Calculated properties

We ran r2SCAN+U+rVV10 on KHgMnCl5 (C2/c) and found that its electron effective mass is 0.74 m0.

We ran r2SCAN+D3(BJ) on Hf₂TeSH₂Br₂ (Pm) (remark: doubtful) and found that its electron effective mass is 0.68 m0.

We ran r2SCAN+rVV10 on C16H26Cl2N4O4Pt (P-1) and found that its electron effective mass is 4.10 m0.

We ran r2SCAN+U on calcium aluminum vanadium oxide (Ca₂AlVO₅) (Cm) and found that its electron effective mass is 3.70 m0.

We ran r2SCAN+rVV10 on C₁₃H₁₄BrNO (P2₁) and found that its electron effective mass is 5.80 m0.

We ran DFT-r2SCAN on lithium terbium tungsten oxide (LiTbW₂O₈) (P2/c) and found that its electron effective mass is 5.30 m0.

We ran r2SCAN+U+rVV10 on rubidium titanium chloride (Rb₃TiCl₆) (C2/c) and found that its electron effective mass is 20.00 m0.

We ran DFT-r2SCAN on silver hafnium fluoride (Ag₂HfF₆) (C2/c) and found that its electron effective mass is 0.56 m0.

We ran HSE06+D3 on C10H10O4Te2 (P-1) and found that its electron effective mass is 1.17 m0.

We ran DFT-r2SCAN on silver cadmium protactinium oxide (AgCd₂PaO₆) (C2/m) and found that its electron effective mass is 4.80 m0.

When rubidium iron sulfide (Rb₃FeS₃) (P2₁/c) is calculated with r2SCAN+rVV10, the electron effective mass is 45.00 m0.

When potassium magnesium aluminum fluoride (KMg₂AlF₈) (C2/m) is calculated with DFT-r2SCAN, the electron effective mass is 0.59 m0.

When BiSb₃S₄Se₂ (Cm) is calculated with optPBE-vdW, the electron effective mass is 0.21 m0.

We ran DFT-r2SCAN on AgAlSiTe4 (I-4) (+0.8% uniaxial strain along [001]) and found that its electron effective mass is 0.50 m0.

When ZnSnO3 (P4/mbm) is calculated with DFT-r2SCAN, the electron effective mass is 0.19 m0.

We ran DFT-r2SCAN on sodium lithium cadmium oxide (NaLiCd₃O₄) (Cm) and found that its electron effective mass is 0.23 m0.